Computed values

At the r²SCAN level, LiMgZn<sub>3</sub>P<sub>3</sub> (No. 8) shows a magnetic moment per atom of 0.00 μB/atom.
According to r2SCAN+U, Ra<sub>2</sub>BiCoO<sub>6</sub> (No. 139) has a magnetic moment per atom of 0.00 μB/atom.
At the r2SCAN+rVV10 level, NaMg<sub>3</sub>InTe<sub>5</sub> (No. 156) shows a magnetic moment per atom of 0.00 μB/atom.
At the DFT-LDA level, NbNi<sub>8</sub>Ga (No. 83) shows a magnetic moment per atom of 0.00 μB/atom.
At the r²SCAN level, YPd<sub>5</sub>Al<sub>2</sub> (No. 139) shows a magnetic moment per atom of 0.00 μB/atom.
According to GGA-PBE, La2LuGaO6 (P21/c) has a magnetic moment per atom of 0.00 μB/atom.
According to r²SCAN, YCuSe<sub>2</sub> (No. 160) has a magnetic moment per atom of 0.00 μB/atom.
At the r²SCAN level, LaYb (No. 221) shows a magnetic moment per atom of 0.00 μB/atom.
At the r²SCAN level, TiSiGeNbO8 (I-4m2) shows a magnetic moment per atom of 0.08 μB/atom.
According to r²SCAN, Ca<sub>3</sub>AsCl<sub>3</sub> (No. 214) has a magnetic moment per atom of 0.00 μB/atom.
At the r2SCAN+rVV10 level, BaNiO2 (Cmcm) shows a magnetic moment per atom of 0.00 μB/atom.
At the r²SCAN level, CuAl2Ge2As5 (Imm2) shows a magnetic moment per atom of 0.00 μB/atom.